{"compound": "BaMg2Zn3", "space_group": "Cmcm, no. 63", "method": "r2SCAN", "remark": "elastically unstable", "density [g/cm³]": 4.46}
{"compound": "amorphous Fe72B28", "method": "r2SCAN", "remark": "a learned potential made the glass", "density [g/cm³]": 7.18}
{"compound": "rock-salt CdTe", "system": "without spin polarization", "method": "r2SCAN", "density [g/cm³]": 7.08, "cohesive energy [eV/atom]": 2.07, "states at Fermi level [per eV per atom]": 0.425, "measured": "CdTe (F-43m): cohesive energy = 99 kcal/mol; CdTe (zincblende, F-43m): density = 5.87 g/cm³"}
{"compound": "amorphous Si30Ge12Te58", "method": "r²SCAN+rVV10", "remark": "a learned potential made the glass", "density [g/cm³]": 4.50}